Simulation summary

Mg₂HfFeRh₄ [P4/mmm] was studied in r²SCAN, where its total magnetic moment equals 4.32 μB per formula unit.